formula; symmetry; method; result
SrNbF6; R-3m, rhombohedral; r2SCAN; "Sr-projected ⟨ωph⟩ 145 cm^-1; Nb-projected ⟨ωph⟩ 257 cm^-1; F-projected ⟨ωph⟩ 232 cm^-1"
Nb4Co2N; Fd-3m, cubic; r2SCAN; "Nb-projected ⟨ωph⟩ 188 cm^-1; Co-projected ⟨ωph⟩ 175 cm^-1; N-projected ⟨ωph⟩ 521 cm^-1"
antiperovskite Mn3SnN; -; r2SCAN; "Mn-projected ⟨ωph⟩ 181 cm^-1; Sn-projected ⟨ωph⟩ 126 cm^-1; N-projected ⟨ωph⟩ 446 cm^-1"
Li6CoCl8; Fm-3m, cubic; r2SCAN+U; "Li-projected ⟨ωph⟩ 237 cm^-1; Co-projected ⟨ωph⟩ 158 cm^-1; Cl-projected ⟨ωph⟩ 159 cm^-1"
PtGeS; Pca21, orthorhombic; r2SCAN; "Pt-projected ⟨ωph⟩ 141 cm^-1; Ge-projected ⟨ωph⟩ 215 cm^-1; S-projected ⟨ωph⟩ 308 cm^-1"
MnHfSnO6; P42nm; r2SCAN+U; "Mn-projected ⟨ωph⟩ 336 cm^-1; Hf-projected ⟨ωph⟩ 152 cm^-1; Sn-projected ⟨ωph⟩ 209 cm^-1; O-projected ⟨ωph⟩ 463 cm^-1"
CaNi2Fe(PO4)3; Imma; r2SCAN+U; "Ca-projected ⟨ωph⟩ 144 cm^-1; Ni-projected ⟨ωph⟩ 225 cm^-1; Fe-projected ⟨ωph⟩ 265 cm^-1; P-projected ⟨ωph⟩ 638 cm^-1; O-projected ⟨ωph⟩ 520 cm^-1"
Er2O2(CN2); P-3m1; r2SCAN; "Er-projected ⟨ωph⟩ 146 cm^-1; C-projected ⟨ωph⟩ 859 cm^-1; O-projected ⟨ωph⟩ 465 cm^-1; N-projected ⟨ωph⟩ 562 cm^-1"